Simulation summary

half-Heusler MgCuBi [F-43m]
functional: r2SCAN + SOC
remark: The undoped crystal's own electrons and holes change the coefficient by 10 μV/K or more up to 10²¹ per cm³ at 300 K, up to 10²¹ at 600 K and up to 10²¹ at 900 K, and the second set's often at heavier doping and lower temperature too. Those values, of which some even have their sign reversed, hang on the overlap, and on giving electrons and holes the same relaxation time. r2SCAN can close a real gap. HSE06 gives these bands no gap
undoped thermopower S at room temperature with relaxation time inversely proportional to the DOS: -2 uV/K
undoped thermopower S at 600 K with relaxation time inversely proportional to the DOS: -4 uV/K
undoped thermopower S at 900 K with relaxation time inversely proportional to the DOS: -6 uV/K

tetragonal HfMnPd14 [P4/mmm]
functional: r2SCAN + SOC
net spin magnetization: 0.27 T

orthorhombic Hf2Mo2N [Pmmm]
functional: r2SCAN meta-GGA
formation enthalpy: -0.8 eV atom⁻¹

orthorhombic YPd3Ag2 [Cmmm]
functional: r2SCAN meta-GGA
average imaginary part of the interband relative permittivity (800–2500 nm): 21

PdPtGe4 [Pnc2]
functional: r2SCAN meta-GGA
abs. cross section per particle volume (small sphere in water, 400–700 nm): 11 μm²/μm³
abs. cross section per particle volume (small sphere in water, 700–1350 nm): 3.8 μm²/μm³

monoclinic Sr2ZnNpO6 [C2/m]
functional: r2SCAN meta-GGA
electron mass 5° off the [10−1] direction: 14 m₀
electron effective mass at 25° from the normal to the ab plane: 23 m₀
conduction-band effective mass along b: 27 m₀

orthorhombic Si2CN4 [Aea2], -4.5% (010) biaxial strain, out-of-plane dimension fixed
functional: HSE06+BSE
binding energy E_bind of the lowest momentum-direct exciton: 1.175 eV
refractive index at 589 nm including excitonic effects: 1.891

trigonal W3CrSi2C6 [P3m1]
functional: MACE-MPA-0 (machine-learned potential)
remark: without LO-TO splitting
top zone-centre optical mode: 685 cm-1

orthorhombic Cu2CdSnTe2S2 [Fmm2]
functional: r2SCAN meta-GGA
electron-phonon coupling strength calculated with r2SCAN at a hole concentration of 0.05 per atom: 0.159
r2SCAN logarithmically averaged phonon energy ħω_log at a doping of 0.05 holes per atom: 9.0 meV
Tc (anisotropic, r2SCAN, 0.05 holes/atom): 0.0 K
superconducting Tc at 0.05 holes/atom (r2SCAN): 0.0 K

orthorhombic ordered PdGe0.5Si0.5 [Pmc21]
functional: DFT (PBEsol)
V/N: 15 Å³ per atom

C15H11NO4 [P-1]
functional: r2SCAN+rVV10
formation enthalpy: -0.3 eV atom⁻¹

orthorhombic CuGa2O(SeO3)3 [Pmna]
functional: r2SCAN shifted to the HSE06 gap
long-wavelength index of refraction: 1.82
ion-clamped dielectric constant: 3.33
RI at 589 nm: 1.85
birefringence in the long-wavelength limit: 0.103
birefringence value (Δn) at λ = 589 nm: 0.116
Abbe number Vd: 36